Calculated properties

crystal & space group & system & functional & remark & result \\
\hline
Tm3Ru & Pnma & - & DFT-r2SCAN & - & elastic constant (C44) 28.5 GPa; elastic constant (C55) 42.1 GPa; elastic constant (C66) 38.8 GPa \\
Fe2Cs3Cl9 & P-3m1, trigonal & - & r2SCAN+U+rVV10 & - & energy of formation -1.7 eV per atom \\
Mn3OF5 & C2/m, monoclinic & - & r2SCAN+U & - & gap slope with pressure -0.3 meV/GPa; calculated gap slope with log volume 0.04 eV; calculated least direct gap slope with log volume -0.56 eV; log moment slope with log volume 0.13; hydrostatic bulk modulus 109 GPa \\
Ni2CuSbO6 & P1, triclinic & - & r2SCAN+U & - & Curie Weiss temperature 217 K \\
ReIn6O12 & R-3, rhombohedral & - & DFT-r2SCAN & - & energy of formation -1.8 eV per atom \\
AlIr4Ti3 & Pmma, orthorhombic & - & DFT-r2SCAN & - & permittivity at 633 nm (ε1) 13; permittivity at 633 nm (ε2) 24 \\
Ir2TiZrCa & I-4m2, tetragonal & - & DFT-r2SCAN & - & mean Bader charge (Ca) 1.41 e; mean Bader charge (Zr) 1.48 e; mean Bader charge (Ti) 1.35 e; mean Bader charge (Ir) -2.12 e \\
LaScGa2 & Cmmm & - & DFT-r2SCAN & - & lattice constant a 5.021 Å; lattice constant b 5.024 Å; lattice constant c 7.118 Å; density 5.980 g/cm³; mean distance to the nearest neighbour 2.996 Å; mean distance from Sc to its 8 nearest neighbours 2.904 Å \\
BiBa5SbO2 & P4/mmm, tetragonal & p-type carriers & r2SCAN with spin–orbit coupling & The undoped crystal's own electrons and holes change the coefficient by 10 μV/K or more up to 10¹⁸ per cm³ at 600 K and up to 10¹⁹ at 900 K, and the second set's often at heavier doping and lower temperature too. Those values, of which some even have their sign reversed, hang on the gap, and on giving electrons and holes the same relaxation time. r2SCAN usually makes a gap too narrow. HSE06 gives these bands a gap of 0.52 eV & highest power factor over relaxation time (300 K) 3.2 ×10¹⁰ W/(m K² s); highest power factor over relaxation time (600 K) 11 ×10¹⁰ W/(m K² s); highest power factor over relaxation time (900 K) 18 ×10¹⁰ W/(m K² s) \\
molybdenum & - & uniaxially strained by +1.2% along [001] & WC & - & density of states within about 0.2 eV of the Fermi level 0.631 states/eV per atom; mean Fermi velocity 7.798 10⁵ m/s \\
Ba3WO6 & C2/m & - & DFT-r2SCAN & - & energy of formation -2.9 eV per atom \\
Hf2V3Ni & R-3m & - & DFT-r2SCAN & - & resistivity times mean free path along worst axis 17.8 ×10⁻¹⁶ Ω m² \\
AlGaN2(010) [wurtzite (10-10)] deposited on BeO(10-10) & - & - & r2SCAN+rVV10 with HSE06 band edges & - & valence offset (film less substrate) 1.68 eV; conduction offset (film less substrate) -3.52 eV \\
Cu2SrTe2 & P-3m1, trigonal & - & r2SCAN+rVV10 & - & quadrupole coupling size (Cu) 6.53 MHz; highest NQR line (Cu) 3.26 MHz; field gradient Vzz (Te) -5.04 ×10²¹ V/m²; field gradient's asymmetry (Te) 0.00 \\
Ga4PBi3 & P-43m, cubic & - & DFT-r2SCAN & - & density of states within about 0.2 eV of the Fermi level 0.045 states/eV per atom \\
strontium oxyorthosilicate & I4/mcm, tetragonal & p-type carriers & HSE06 with spin–orbit coupling & - & highest power factor over relaxation time (300 K) 50 ×10¹⁰ W/(m K² s); highest power factor over relaxation time (600 K) 74 ×10¹⁰ W/(m K² s); highest power factor over relaxation time (900 K) 84 ×10¹⁰ W/(m K² s) \\
La2Pd2O5 & P42/m & - & DFT-r2SCAN & - & field gradient Vzz (La) -6.98 ×10²¹ V/m²; field gradient's asymmetry (La) 0.81; quadrupole coupling size (La) 34.8 MHz; highest NQR line (La) 6.93 MHz \\
AlTbSr2Se5 & Cmc2_1, orthorhombic & - & r2SCAN+rVV10 & - & energy of formation -2.0 eV per atom \\
ZrBa4Se6 & R-3c, rhombohedral & - & r2SCAN+rVV10 shifted to the HSE06 gap & - & calculated onset above band gap 0.07 eV; onset of direct absorption at 10 per μm 2.58 eV; direct absorption at 589 nm 0.00 per μm; efficiency of an ideal solar cell 0.5 μm thick by direct absorption 14.4 % \\
C20H28N6O6 & P-1, triclinic & - & r2SCAN with spin–orbit coupling & - & valence spin splitting 0.00 meV; valence spin splitting coefficient α 0.00 eV Å; conduction spin splitting 0.00 meV; conduction spin splitting coefficient α 0.00 eV Å \\
In2Pt5Rh & Pbam, orthorhombic & - & DFT-r2SCAN & - & states at the Fermi level per eV per atom of its element (Rh 4d) 1.57; states at the Fermi level per eV per atom of its element (Pt 5d) 0.79; states at the Fermi level per eV per atom of its element (In 5s) 0.17; states at the Fermi level per eV per atom of its element (In 5p) 0.11 \\
Ruddlesden–Popper Ti2Sr3O7 & I4/mmm, tetragonal & p-type carriers & r2SCAN with spin–orbit coupling & - & Seebeck coefficient at 900 K (doping 1e+18 per cm³) 854 μV/K; Seebeck coefficient at 900 K (doping 1e+19 per cm³) 656 μV/K; Seebeck coefficient at 900 K (doping 1e+20 per cm³) 459 μV/K; Seebeck coefficient at 900 K (doping 1e+21 per cm³) 268 μV/K \\
PtNi4 & I4/m & +0.8% biaxial strain in the (001) plane & DFT-PBEsol & - & energy relative to the unstrained cell 1.201 meV/atom; mean in-plane stress, positive in tension 2.023 GPa \\
Nb3SiB & Cmcm, orthorhombic & - & DFT-r2SCAN & metallic, and in good metals electrons carry most of the heat & bulk over shear modulus 1.80; longitudinal sound speed 7.16 km/s; transverse sound speed 4.04 km/s; mean sound speed 4.50 km/s; Debye temperature 544 K; minimum lattice thermal conductivity 1.4 W/(m K) \\
Zn3Mn3(AsO4)4 & P21/c & - & r2SCAN+U & - & electron mass (normal to the ab plane) 0.38 m_e; electron mass (along b) 0.39 m_e; electron mass (along a) 0.39 m_e \\
InAg6 & R-3, rhombohedral & - & DFT-r2SCAN & - & colour CIELAB (L*) 94; colour CIELAB (a*) -3; colour CIELAB (b*) 16; colour CIELAB (C*) 16 \\
PbIn2HgI3Cl & P1, triclinic & Cm-ordered, unlike-pair fraction 37% & MACE-MPA-0 (machine-learned potential) & - & volume 41 Å³ per atom \\
CuAuTi4 & P4/mmm, tetragonal & - & DFT-PBEsol & - & lowest optical phonon at the zone centre (negative if imaginary) 83.12 cm⁻¹ \\
Zn2SnTe4 & P-42m & - & r2SCAN with spin–orbit coupling & The undoped crystal's own electrons and holes change the coefficient by 10 μV/K or more up to 10¹⁹ per cm³ at 300 K, up to 10²⁰ at 600 K and up to 10²⁰ at 900 K, and the second set's often at heavier doping and lower temperature too. Those values, of which some even have their sign reversed, hang on the gap, and on giving electrons and holes the same relaxation time. r2SCAN usually makes a gap too narrow. HSE06 gives these bands a gap of 0.19 eV & undoped Seebeck coefficient with scattering by density of states (300 K) -130 μV/K; undoped Seebeck coefficient with scattering by density of states (600 K) -117 μV/K; undoped Seebeck coefficient with scattering by density of states (900 K) -108 μV/K \\
carbon bisulfide & Pbcn, orthorhombic & at a pressure of 2 GPa & DFT-r2SCAN & - & calculated band gap 2.8 eV \\
NbAs(001)/B(01-12) junction & - & - & r2SCAN+rVV10 & - & shortest distance across 2.31 Å \\
MoFe14Si & Cmmm & - & DFT-r2SCAN & - & energy of formation 0.0 eV per atom \\